Simulation summary

1. Ba3IrO6 (P4/mnc): DFT-r2SCAN mean spins with what they induce (Ir) 2.88 μB
2. ordered inverse spinel Mg2MnO4: r²SCAN+U mean spins with what they induce (Mn) 3 μB